Computed values

Q: What does r2SCAN meta-GGA give for Ti3Nb2Ir (space group Cmmm)?
A: The volume of the unit cell is 392.4 Å³ and the number of formula units Z is 4.

Q: What does r2SCAN meta-GGA give for tetragonal Al16Ir19Si26 (space group I4/mmm)?
A: The unit-cell volume is 1837 Å³ and the number of atoms in the cell is 122.